DFT results

## tetragonal In₆GaBi [P4/mmm], +1.5% biaxial strain in the (100) plane
r²SCAN results
calculated energy band gap: 0.0 eV

## monoclinic Sr₃Ta₂O₈ [C2/c], mobile holes (h⁺)
r2SCAN+SOC results
remark: The holes are so heavy that they may hop rather than move in bands, which the calculation assumes
absolute Seebeck coefficient S(T = 900 K) at doping level N = 1e+18 cm⁻³: 805 uV/K
absolute Seebeck coefficient S(T = 900 K) at doping level N = 1e+19 cm⁻³: 607 uV/K
absolute Seebeck coefficient S(T = 900 K) at doping level N = 1e+20 cm⁻³: 408 uV/K
absolute Seebeck coefficient S(T = 900 K) at doping level N = 1e+21 cm⁻³: 208 uV/K

## trigonal K₃Ag₂CeBr₉ [P3̄m1]
r²SCAN results
r2SCAN band gap without spin-orbit coupling: 0.23 eV

## orthorhombic V₁₂Sn₃Bi [Pmmm]
r²SCAN results
Bi 6s orbital occupancy per atom: 1.6
band center ε_6s − EF of occupied Bi states: -12.44 eV
Bi 6p orbital occupancy per atom: 3.7
band center ε_6p − EF of occupied Bi states: -4.29 eV

## ZrSSe on Mo0.5W0.5Se2
HSE06 with r2SCAN's spin-orbit shift results
calculated band gap Eg of Mo₀.₅W₀.₅Se₂: 1.76 eV
calculated band gap Eg of ZrSSe: 1.38 eV

## FrRa2Ni2F9 [R3m]
r2SCAN+U shifted to the HSE06 gap results
no(589 nm): 1.63
nc(589 nm): 1.62

## orthorhombic CuMgVO₄ [Cmcm], Cu_Mg
r2SCAN with HSE06 band edges results
(0/-) level relative to the valence band maximum: 1.31 eV
(0/-) level's depth below the conduction band minimum: 1.33 eV

## monoclinic Mg₂HfTiN₄ [P2/m], mobile holes (h⁺)
r2SCAN+SOC results
remark: The undoped crystal's own electrons and holes change the coefficient by 10 μV/K or more up to 10¹⁸ per cm³ at 900 K, and the second set's often at heavier doping and lower temperature too. Those values hang on the gap, and on giving electrons and holes the same relaxation time. r2SCAN usually makes a gap too narrow. HSE06 gives these bands a gap of 1.54 eV
absolute Seebeck coefficient S(T = 900 K) at doping level N = 1e+18 cm⁻³: 376 uV/K
absolute Seebeck coefficient S(T = 900 K) at doping level N = 1e+19 cm⁻³: 508 uV/K
absolute Seebeck coefficient S(T = 900 K) at doping level N = 1e+20 cm⁻³: 323 uV/K
absolute Seebeck coefficient S(T = 900 K) at doping level N = 1e+21 cm⁻³: 160 uV/K

## U2W3Si4 [P21/c], (001) surface, ending in half a plane of W over U
r²SCAN results
electron work function: 3.4 eV

## trigonal BeZn₂Te₃ [P3m1], at 1.5 GPa
r2SCAN+SOC results
volume per atom: 26 Å³ per atom

## hexagonal V₃MoN₄(112̄1) slab [P6̄m2]
r²SCAN results
E_surf: 2.9 J/m2

## tetragonal Ca₂MgAg [P4/mmm]
r²SCAN results
R at λ = 450 nm: 58 %
R at λ = 550 nm: 57 %
R at λ = 633 nm: 65 %
R at λ = 650 nm: 66 %